Computed values

With r²SCAN, we obtain for BeCd4SSe4 (space group No. 44) a volume of the unit cell of 509.8 Å³ and a number of atoms in the cell of 20.